Computed values

## ordered Hg₀.₂Mg₀.₈O (space group I4/mmm)
PBEsol results
calculated band gap: 0.0 eV

## In₃AsTe₃ (space group Cm)
r2SCAN+rVV10 results
hole mass (along b): 0.19 m_e
hole mass (at 10° from the normal to the ab plane): 1.3 m_e
hole mass (at 10° from a): 7.7 m_e

## titanium ruthenium oxide Ti₂Ru₃O₁₀ (space group Cmmm)
r2SCAN results
calculated band gap: 0.0 eV

## sodium calcium vanadium fluoride NaCaVF₆ (space group P4₂nm), V 2p3/2 XPS peak
HSE06 results
binding energy from the valence band top: 511.68 eV

## intermetallic FeMn₃Ni₃ (space group R3m), using the FePt₃Ni₃ cell parameters
BEEF-vdW results
density of states within about 0.2 eV of the Fermi level: 1.217 states/eV per atom
spin polarisation near the Fermi level: -4.80 %
largest spin moment on one atom: 3.293 μB

## Pb₇Se₆Te (space group P1̄), neutral missing Pb atom (site 4 of 4), 28-atom cell, μ_i = μ_i(pure element)
TPSS results
remark: doubtful: it includes the strain energy of another functional's geometry
formation energy: 2.2 eV

## calcium tungsten oxide CaW₂O₆ (space group C2/m)
r2SCAN+U results
magnetisation: 0.20 T

## intermetallic Ni₂TaSn (space group P6₃/mmc)
r2SCAN results
states at the Fermi level: 0.60 per eV per atom

## Li₃GeSb₃Te₇ (space group R3)
r2SCAN results
Debye mean of the sound speeds: 1.94 km/s
highest sound speed in any direction: 3.20 km/s
lowest sound speed in any direction: 1.59 km/s
acoustic impedance of a polycrystal: 16.3 MRayl
least lattice thermal conductivity at 300 K by Cahill's model: 0.37 W/(m K)

## Rb2Cu3FeF12 (space group C2/m)
r2SCAN+U results
net magnetic moment: 0.2 μB per atom

## intermetallic Na₂HgPb (space group F4̄3m)
r2SCAN results
electrons per atom (filled shells, Hg 5d): 9.9
band centre from the Fermi level (filled shells, Hg 5d): -7.67 eV
electrons per atom (filled shells, Pb 6s): 1.8
band centre from the Fermi level (filled shells, Pb 6s): -8.87 eV
electrons per atom (filled shells, Pb 6p): 3.7
band centre from the Fermi level (filled shells, Pb 6p): -2.14 eV

## potassium barium tantalum oxide KBaTaO₄ (space group I4mm)
r2SCAN results
energy above hull: 0.0 meV/atom
cohesive energy: 6.15 eV/atom
density: 6.42 g/cm³
formation energy with spin-orbit coupling: -2.978 eV/atom

## Suzuki-type Li₆MgBr₈ (space group Fm3̄m)
r2SCAN results
shear modulus: 16.2 GPa
Young's modulus: 39.8 GPa
Poisson ratio: 0.23
density: 3.54 g/cm³
hydrostatic bulk modulus: 24.8 GPa
universal anisotropy index: 0.15

## barium indium oxide BaIn₂O₄ (space group P2₁/c), F substitutional on O, Wyckoff 4e, fractional coordinates (0.09, 0.69, 0.45), defect formation energy minimized over allowed chemical potentials
r2SCAN with HSE06 band edges results
remark: further charges may be stable
formation energy with Fermi level in mid gap: -0.61 eV

## SrCaZnSbAs (space group Cmc2₁)
HSE06+SOC results
undoped conductivity over relaxation time (600 K): 0.00091 ×10¹⁸ per Ω m s
undoped conductivity over relaxation time (900 K): 0.025 ×10¹⁸ per Ω m s

## Hf2MoCu (space group P4/mmm)
r2SCAN results
resistivity times mean free path, ρλ (in the basal plane): 8.387 10⁻¹⁶ Ω m²
resistivity times mean free path, ρλ (along c): 10.19 10⁻¹⁶ Ω m²

## lanthanum vanadium nitride LaVN₃ (space group P1)
r2SCAN results
formation energy: -1.3 eV per atom

## CsAuZnSe2 (space group Cmme)
evGW0@r2SCAN results
calculated smallest direct gap: 3.149 eV

## intermetallic CrMn₅Ru₂ (space group C2)
r2SCAN results
mean Bader charge (Cr): 0.44 e
mean Bader charge (Mn): 0.34 e
mean Bader charge (Ru): -1.06 e

## C₈H₈BF₂LiN₂O₄(1 0 0) slab (space group P2₁/m), F (out of C₂F) termination above B, O₂F, 2 C, 2 H, 2 O, 2 H, 2 H, 2 C, Li, 2 C (out of C₂F) and C₂H₂
r2SCAN+rVV10 results
surface energy: 0.2 J/m²

## Fe3Ge (space group Pm-3m), +0.8% biaxial strain in the (001) plane
HSE06 results
lowest optical phonon at the zone centre (negative if imaginary): 189.9 cm⁻¹

## stannite Cu2CdGeSe4 (space group I-42m), Sc substituting for Cd, 1 in 5
r2SCAN+D3(BJ) results
substitution energy: -1.6 eV

## intermetallic LaHfIr₂ (space group P4/mmm)
PBEsol results
lowest optical phonon at the zone centre (negative if imaginary): 70.84 cm⁻¹
resistivity from phonons at 300 K (in the basal plane): 45.18 μΩ cm
resistivity from phonons at 300 K (along c): 46.91 μΩ cm
electron-phonon coupling constant λ: 1.216
electrons' mean free path at 300 K: 3.225 nm

## InSbS₄(1 0 1) slab (space group P2/m), half a layer of S termination above In and, on the other side, half a layer of S termination above S and Sb
r2SCAN+rVV10 results
mean surface energy: 0.40 J/m²
mean tensile surface stress averaged over directions: -0.1 N/m

## intermetallic Pd₂TiIn (space group P4/mmm)
r2SCAN results
unscreened plasma energy of free electrons: 4.01 eV
least unscreened plasma energy over polarisations: 2.85 eV
lowest plasmon: 12.55 eV
sunlight absorbed by an opaque piece: 45 %
daylight through a 10 nm film: 23 %
width of hyperbolic range: 0.00 eV

## orthorhombic GeF₂(100)/rhombohedral MgTiO₃(011̄2) interface, fit 2
r2SCAN+rVV10 results
work of separation: 1.22 J/m²
shortest distance across: 1.83 Å
interface dipole: 0.623 eV

## cesium silver vanadium chloride CsAgV₂Cl₈ (space group P3̄)
r2SCAN+U+rVV10 shifted to the HSE06 gap results
refractive index at 589 nm (across c): 1.89
refractive index at 589 nm (along c): 1.85

## intermetallic Pd₂PtCu₅ (space group I4/mmm)
r2SCAN results
states at the Fermi level: 0.25 per eV per atom

## calcium aluminum silicide Ca₃Al₄Si₂ (space group C2/m)
r2SCAN results
interband ε2 (3 eV): 16
interband ε2 (5 eV): 6.1

## InAs₂Se₆ (space group C2/c)
r2SCAN+rVV10 results
volume: 31 Å³ per atom

## Cs3Bi2Br9 (space group P-3m1)
r2SCAN0 results
formation energy: -1.5 eV per atom

## intermetallic SrAu₅ (space group P6/mmm)
r2SCAN results
colour CIELAB (L*): 82
colour CIELAB (a*): 5
colour CIELAB (b*): 11
colour CIELAB (C*): 12